Computed values

Compound & Symmetry & Case & Functional & Theoretical minimum direct band gap [eV] & observed \\
\hline
hafnium(IV) oxide & #29 & - & LDA & 4.472 & HfO2 (phase not stated): smallest direct gap = 5.9 eV \\
ScB5N6 & Amm2 & - & r2SCAN+rVV10 & 1.628 & - \\
PtS & P42/mmc & +0.5% uniaxial strain along [001] & HSE06 & 1.801 & unstrained PtS (P42/mmc): optical gap = 0.8 eV (298 K) \\
ordered Sn₀.₅Ge₀.₅O₂ & #65 & - & PBE0@PBE & 3.506 & - \\
CaZn₂As₂ & #164 & 6 GPa & GW (G0W0 from PBE) & 1.290 & - \\
InI & Cmcm & - & revPBE & 1.583 & - \\
Rb₂NaRhF₆ & #225 & - & vdW-DF-cx & 1.913 & - \\
Ge₂As₂Te₅ & #164 & uniaxial strain ∥ [112̄0]: +2% & GLLB-SC & 0.485 & - \\